r²SCAN run on tetragonal Hf2ZrNi4Bi2Sb2 (I-42m, no. 121) finished: u_rms,∥c(Hf, 298 K) = 0.064 Å, 298 K rms displacement ⟨u_⊥c²⟩^(1/2) of hafnium atoms = 0.065 Å, u_rms,∥c(Zr, 298 K) = 0.070 Å, 298 K rms displacement ⟨u_⊥c²⟩^(1/2) of zirconium atoms = 0.063 Å, u_rms,∥c(Ni, 298 K) = 0.072 Å, 298 K rms displacement ⟨u_⊥c²⟩^(1/2) of nickel atoms = 0.071 Å